hexagonal BaFeO₃ was studied in r2SCAN+U, where its E_above_hull equals 21 meV atom⁻¹, its density of states at the Fermi level equals 0.21 per eV per atom, its unrenormalised electronic heat capacity coefficient equals 2.45 mJ/(mol K²) and its ρ equals 6.24 g/cm³. As measured, BaFeO3 (perovskite type) has a density of 6.303 g/cm³ (X-ray cell volume).
AlGa₄Ir (space group I4/mcm) was studied in r²SCAN, where its E_above_hull equals 20 meV atom⁻¹, its cohesive energy Ec equals 4.03 eV atom⁻¹, its density of states at the Fermi level equals 0.39 per eV per atom, its unrenormalised electronic heat capacity coefficient equals 5.46 mJ/(mol K²), its ρ equals 8.30 g/cm³ and its formation enthalpy with spin-orbit coupling equals -0.340 eV atom⁻¹.
CaGe₂Zn₃ (space group C2/m) was studied in r²SCAN, where its E_above_hull equals 82 meV atom⁻¹, its cohesive energy Ec equals 2.64 eV atom⁻¹, its density of states at the Fermi level equals 0.19 per eV per atom, its unrenormalised electronic heat capacity coefficient equals 2.70 mJ/(mol K²) and its ρ equals 5.66 g/cm³.
Within r²SCAN, Co₄RhTi (space group F-43m) is found to have an E_above_hull of 56 meV atom⁻¹, a cohesive energy Ec of 5.06 eV atom⁻¹, a density of states at the Fermi level of 0.70 per eV per atom, an unrenormalised electronic heat capacity coefficient of 9.90 mJ/(mol K²) and a ρ of 8.80 g/cm³.